ZnInAsTe in R3m was studied in HSE06 + SOC, where its thermoelectric power of the undoped crystal at 600 K equals -491 μV/K and its thermoelectric power of the undoped crystal at 900 K equals -319 μV/K.
Within r²SCAN + SOC, OTeZr in P4/nmm (remark: The undoped crystal's own electrons and holes change the coefficient by 10 μV/K or more up to 10¹⁸ per cm³ at 600 K and up to 10¹⁹ at 900 K, and the second set's often at heavier doping and lower temperature too. Those values hang on the gap, and on giving electrons and holes the same relaxation time. r2SCAN usually makes a gap too narrow. HSE06 gives these bands a gap of 1.04 eV) is found to have an a-axis Seebeck coefficient αa (undoped, T = 600 K) of 273 μV/K, an a-axis Seebeck coefficient αa (undoped, T = 900 K) of 223 μV/K, an intrinsic Seebeck coefficient along the c axis at 600 K of 146 μV/K and an intrinsic Seebeck coefficient along the c axis at 900 K of 152 μV/K.